First-principles data

RPBE against the same mixture relaxed again gives Zr₄FeN₂ [Cmcm] (compare: mixture) an energy in RPBE above the mixture of its competing phases of 19 meV per atom.